A15 V3As (Pm-3n, No. 223)
functional: DFT-PBEsol
min. optical phonon freq. at Γ (imag. as negative): 158.2 cm^-1
direction-averaged CLTE at 300 K: 7.440 ×10⁻⁶ K⁻¹
Grüneisen constant γ at 300 K: 1.647
heat capacity at constant pressure (300 K): 90.12 J/(mol K)
S at 298.15 K: 95.00 J/(mol K)

B1 YTe, at: X
functional: r2SCAN+rVV10, harmonic, at constant volume
constant-volume heat capacity at 298 K (r2SCAN, harmonic approximation): 48.6 J/(mol K)

G-phase Sc6Ni16Si7
functional: PBEsol, quasi-harmonic to first order, at constant pressure, with the electrons' part, if any
constant-pressure heat capacity at 300 K calculated with PBEsol: 676 J/(mol K)

ThCr2Si2-type LaIr2Si2
functional: PET-OMAD-S (machine-learned potential)
min. optical phonon freq. at Γ (imag. as negative): 105.7 cm^-1
direction-averaged CLTE at 300 K: 4.393 ×10⁻⁶ K⁻¹
Grüneisen constant γ at 300 K: 0.921
heat capacity at constant pressure (300 K): 112.85 J/(mol K)
S at 298.15 K: 150.45 J/(mol K)

Cr3Si-type Nb3Sb
functional: PBEsol with the coupling to phonons
Sommerfeld constant γ: 3.85 mJ/(mol K²)
experiment: Sommerfeld coefficient 4.4 mJ/(mol K²) (A15, heat capacity)

thiogallate-type CdAl2S4
functional: r2SCAN, quasi-harmonic to first order, at constant pressure
heat capacity at constant pressure at 300 K (r2SCAN): 150.5 J/(mol K)

chalcopyrite CdGeP2, temperature: 300
functional: self-consistent phonons (a learned potential corrected by r2SCAN, on DFT's structure as the potential relaxed it when warm)
vibrational free energy at 300 K from SCPH with an r2SCAN-corrected potential: -6.5 meV atom⁻¹
vibrational entropy at 300 K by SCPH in a potential corrected to r2SCAN: 119.6 J/(mol K)
dynamical stabilization temperature (SCPH, r2SCAN-corrected potential): 0.0 K
lattice anharmonicity σ at 300 K (SCPH with an r²SCAN-corrected force field, zero-point effects omitted): 0.19
experiment: standard entropy 135.6 J/(mol K)

Ac1 Br6 La1 (P-6, No. 174)
functional: PBEsol, harmonic, at constant volume
constant-volume heat capacity at 298 K (PBEsol, harmonic approximation): 195.2 J/(mol K)

Ba1 Cl1 I1 (P4/nmm, No. 129)
functional: PET-OMAD-S (machine-learned potential)
S at 298.15 K: 144.69 J/(mol K)

Ga1 Ge1 Lu1 (Cmcm, No. 63), element: Ge
functional: PBEsol, harmonic
ω_upper/ω_lower for the first phonon band gap (PBEsol, 1 if none): 1
zero-point vibrational energy calculated with PBEsol: 23.7 meV atom⁻¹
harmonic lattice entropy at 298 K from PBEsol phonons: 118.2 J/(mol K)
Ge-projected mean phonon frequency from PBEsol: 156 cm^-1
PBEsol average force constant of germanium: 111 N/m
DFT-PBEsol per-axis ⟨u²⟩^(1/2) of Ge at T = 0 K: 0.0413 Å

Nd1 Zn1 (Pm-3m, No. 221)
functional: PET-OMat, quasi-harmonic to first order, at constant pressure (on a structure that the potential relaxed and DFT didn't)
Cp at 300 K (MLIP): 50.0 J/(mol K)

Cs3Ir2Br9 (P63/mmc), element: Cs
functional: r2SCAN, harmonic, at constant volume
constant-volume heat capacity at 298 K (r2SCAN, harmonic approximation): 339 J/(mol K)

Ag1 Bi1 K2 (Cmcm, No. 63), element: Ag
functional: r2SCAN+rVV10, harmonic, at constant volume
constant-volume heat capacity at 298 K (r2SCAN, harmonic approximation): 98.0 J/(mol K)

KSrNbO4 (P4/nmm)
functional: a learned potential, harmonic, at constant volume, on a structure that the potential relaxed and DFT didn't
harmonic heat capacity at 298 K by a learned potential: 143.5 J/(mol K)

Pd2ZrIn (Fm-3m)
functional: r2SCAN, harmonic, at constant volume
constant-volume heat capacity at 298 K (r2SCAN, harmonic approximation): 96.8 J/(mol K)

rock-salt ScAs (Fm-3m), at 15 GPa
functional: DFT (LDA)
direction-averaged CLTE at 300 K: 5.989 ×10⁻⁶ K⁻¹
Grüneisen constant γ at 300 K: 1.286
heat capacity at constant pressure (300 K): 45.06 J/(mol K)
S at 298.15 K: 50.30 J/(mol K)

B6 Li1 Na5 O12 (C2, No. 5), element: Li
functional: a learned potential, harmonic, at constant volume, on a structure that the potential relaxed and DFT didn't
harmonic heat capacity at 298 K by a learned potential: 382 J/(mol K)

K1 Na1 Rb1 Sb1 (F-43m, No. 216), element: Na
functional: PBEsol, harmonic
ω_upper/ω_lower for the first phonon band gap (PBEsol, 1 if none): 1.19
zero-point vibrational energy calculated with PBEsol: 16.4 meV atom⁻¹
harmonic lattice entropy at 298 K from PBEsol phonons: 198.0 J/(mol K)
Na-projected mean phonon frequency from PBEsol: 114 cm^-1
PBEsol average force constant of sodium: 19 N/m
DFT-PBEsol per-axis ⟨u²⟩^(1/2) of Na at T = 0 K: 0.0863 Å

I1 In1 S3 Ta1 (Cmc21, No. 36)
functional: PET-OMat, harmonic, at constant volume, on a structure that the potential relaxed and DFT didn't
harmonic heat capacity at 298 K by a learned potential: 138.0 J/(mol K)

Cu1 Zr2 (I4/mcm, No. 140)
functional: a learned potential, harmonic, on a structure that the potential relaxed and DFT didn't
edge ratio ν_high/ν_low of the lowest-lying vibrational band gap predicted by an ML potential (1 for a gapless spectrum): 1
ZPE (MLIP): 25.9 meV atom⁻¹
MLIP vibrational entropy S_vib at 298 K: 111.6 J/(mol K)

Zr3Nb2Si4 (P41212)
functional: PET-MAD corrected by r2SCAN, by thermodynamic integration
melting temperature: 2433 K
heat of fusion by a potential corrected by DFT: 435.6 kJ/mol
volume change on melting (DFT-corrected potential): 7.6 %

WC-type TaC (P-6m2)
functional: PET-OMAD-S (machine-learned potential)
S at 298.15 K: 43.52 J/(mol K)
experiment: TaC (Fm-3m): standard entropy 42.373 J/(mol K) (single crystal, 298.15 K)

C1 Cd1 N2 (R-3m, No. 166)
functional: DFT-PBEsol
min. optical phonon freq. at Γ (imag. as negative): 192.9 cm^-1
α⊥c(300 K): 13.01 ×10⁻⁶ K⁻¹
heat capacity at constant pressure (300 K): 70.84 J/(mol K)
S at 298.15 K: 85.04 J/(mol K)

ordered Mg0.5Zn0.5Te (P3m1, No. 156)
functional: DFT-PBEsol
S at 298.15 K: 81.10 J/(mol K)

Bi1 Br1 Li2 Se2 (P-3m1, No. 164)
functional: PBEsol, quasi-harmonic to first order, at constant pressure, with the electrons' part, if any
constant-pressure heat capacity at 300 K calculated with PBEsol: 154.2 J/(mol K)

CsCl-type MgRh (Pm-3m)
functional: DFT-PBEsol
direction-averaged CLTE at 300 K: 11.97 ×10⁻⁶ K⁻¹
Grüneisen constant γ at 300 K: 1.774
heat capacity at constant pressure (300 K): 47.16 J/(mol K)
S at 298.15 K: 59.12 J/(mol K)

CuPd3 (Pm-3m)
functional: DFT-PBEsol
direction-averaged CLTE at 300 K: 11.02 ×10⁻⁶ K⁻¹
Grüneisen constant γ at 300 K: 2.201
heat capacity at constant pressure (300 K): 99.60 J/(mol K)
S at 298.15 K: 137.76 J/(mol K)

TaO2(ClO2) (P21)
functional: a learned potential, harmonic, at constant volume, on a structure that the potential relaxed and DFT didn't
harmonic heat capacity at 298 K by a learned potential: 112.8 J/(mol K)

Li1 Ni2 Si1 (Fm-3m, No. 225)
functional: DFT-PBEsol
min. optical phonon freq. at Γ (imag. as negative): 202.6 cm^-1
direction-averaged CLTE at 300 K: 11.80 ×10⁻⁶ K⁻¹
Grüneisen constant γ at 300 K: 1.721
heat capacity at constant pressure (300 K): 86.04 J/(mol K)
S at 298.15 K: 89.24 J/(mol K)

γ-MoC
functional: PET-OMAD-S (machine-learned potential)
min. optical phonon freq. at Γ (imag. as negative): 579.9 cm^-1
direction-averaged CLTE at 300 K: 4.550 ×10⁻⁶ K⁻¹
α⊥c(300 K): 4.340 ×10⁻⁶ K⁻¹
linear thermal expansion coefficient parallel to the c axis at 300 K: 4.971 ×10⁻⁶ K⁻¹
Grüneisen constant γ at 300 K: 1.508
heat capacity at constant pressure (300 K): 35.70 J/(mol K)
experiment: MoC (phase not stated): linear thermal expansion coefficient 5.95 10⁻⁶/K (273 to 1073 K), heat capacity 8.99 cal/(mol K) (298 K)

Br1 H1 N2 Sr4 (R-3m, No. 166)
functional: self-consistent phonons (a learned potential corrected by r2SCAN, on DFT's structure as the potential relaxed it when warm)
dynamical stabilization temperature (SCPH, r2SCAN-corrected potential): 0.0 K
SCPH static frequency of the lowest cell-doubling phonon at 300 K with an r2SCAN-corrected MLIP: 25 cm^-1
static frequency of the lowest Γ-point optical phonon at 300 K from SCPH with an r2SCAN-corrected potential: 41 cm^-1
static frequency of the softest supercell mode at 300 K from SCPH with an r2SCAN-corrected MLIP: 25 cm^-1
vibrational entropy at 300 K by SCPH in a potential corrected to r2SCAN: 240.8 J/(mol K)
vibrational free energy at 300 K from SCPH with an r2SCAN-corrected potential: -4.8 meV atom⁻¹

Ag1 Mg1 Pd1 Sn1 (F-43m, No. 216)
functional: PET-OMAD-S (machine-learned potential)
min. optical phonon freq. at Γ (imag. as negative): 81.93 cm^-1
direction-averaged CLTE at 300 K: 21.62 ×10⁻⁶ K⁻¹
Grüneisen constant γ at 300 K: 2.772
heat capacity at constant pressure (300 K): 101.20 J/(mol K)
S at 298.15 K: 167.92 J/(mol K)